DFT results

We ran DFT-LDA on InAl4P4As [R3m] and found that its cell volume (hexagonal axes, 30 atoms) is 644.8 Å³. We ran DFT (PBEsol) on PbAlGaO4 [Cc, No. 9] and found that its cell volume (Z = 4) is 409.4 Å³. We ran PET-OMat-S (machine-learned potential) on Li2GaInO4 [C2/m] and found that its cell volume is 165.5 Å³ and its number of atoms in the cell is 16. We ran r2SCAN meta-GGA on hexagonal WSi2 [P6222] and found that its cell volume is 120.1 Å³ and its number of formula units Z is 3. We ran r2SCAN meta-GGA on Ac5Si4 [P6/mmm, No. 191] and found that its cell volume (18 atoms) is 549.2 Å³. When La2B4O9 [P-1] is calculated with r2SCAN meta-GGA, the cell volume is 309.9 Å³ and the number of formula units Z is 2. We ran rev-vdW-DF2 on cerium monosulfide (CeS) [Fm-3m, No. 225] and found that its cell volume is 182.5 Å³, its number of atoms in the cell is 8 and its volume per atom is 22.81 Å³. When CaAgCdSi2 [I-4m2, No. 119] is calculated with DFT (PBEsol), the cell volume is 195.1 Å³ and the number of formula units Z is 2. When MnFe2Co [I4/mmm, No. 139] is calculated with MEAM (force field), the cell volume is 93.40 Å³ and the number of formula units Z is 2. When niobium mononitride (NbN) [I4_1md, No. 109] is calculated with DFT (PBEsol), the cell volume (Z = 4) is 85.22 Å³. When Hf3NbSe7Te [P3m1, No. 156] is calculated with r²SCAN+rVV10, the cell volume (Z = 1) is 301.3 Å³. We ran DFT (PBEsol) on Ni2AuSn2 [P3m1, No. 156] and found that its cell volume (5 atoms) is 83.34 Å³. When Mn5Co8Ir2Si5 [I4/m, No. 87] is calculated with r2SCAN meta-GGA, the cell volume is 457.6 Å³ and the number of formula units Z is 2. We ran SevenNet-l3i5 (machine-learned potential) on L12 MnPt3 and found that its cell volume (4 atoms) is 60.89 Å³ and its volume per atom is 15.22 Å³. When rock-salt aluminium arsenide is calculated with GFN1-xTB (tight binding), the cell volume is 132.6 Å³ and the number of atoms in the cell is 8. We ran DFT (PBEsol) on Rb2SrCdCl6 [Fm-3m, No. 225] and found that its cell volume is 1240 Å³ and its number of formula units Z is 4. We ran r²SCAN+rVV10 on InSbS [P3m1, No. 156] and found that its cell volume is 177.7 Å³, its number of formula units Z is 2 and its volume per atom is 29.61 Å³. When Mn5CuAu3 [C2] is calculated with r2SCAN meta-GGA, the cell volume is 551.2 Å³ and the number of formula units Z is 4. When Y3C [P-3m1] is calculated with rev-vdW-DF2, the cell volume (4 atoms) is 99.76 Å³ and the volume per atom is 24.94 Å³. We ran rVV10 on Bi4As2Te3 [P-3m1, No. 164] and found that its cell volume (Z = 1) is 293.9 Å³. When Ge3Si [R-3m] is calculated with Tersoff (force field), the cell volume (hexagonal axes) is 526.4 Å³ and the number of formula units Z is 6. When Bi4Ge3O12 [I-43d] is calculated with DFT (PBE), the cell volume is 1227 Å³ and the number of atoms in the cell is 76. When ZrTaIr2GeSb [P-4m2, No. 115] is calculated with r2SCAN meta-GGA, the cell volume (6 atoms) is 116.9 Å³. We ran r²SCAN+D3(BJ) on C14H20CuF12N2O2 [P2/c, No. 13] and found that its cell volume (102 atoms) is 972.6 Å³.